First-principles data

ErMo3 (space group R-3m) by r2SCAN → conventional cell volume (hexagonal axes) 684.0 Å³, number of formula units Z 9
B2 MgLi (space group Pm-3m) by HSE06 → volume of the unit cell (2 atoms) 40.46 Å³
WTa3Se8 (space group P-6m2) by rev-vdW-DF2 → cell volume V (12 atoms) 261.5 Å³
C8H16N6NiO4 (space group P21/c) by r2SCAN+rVV10 → unit cell volume (Z = 2) 592.9 Å³
Sc3W15Au2 (space group P4/mmm) by PBE → unit cell volume (20 atoms) 339.4 Å³
AuZn (space group I4_1/amd) by r2SCAN → unit-cell volume 125.2 Å³, number of formula units Z 4
Sn3Si (space group P-4m2) by PET-OMAD-S (machine-learned potential) → cell volume V 122.6 Å³, number of formula units Z 1
Ag3PbF7 (space group Cm) by r2SCAN → unit cell volume (22 atoms) 326.3 Å³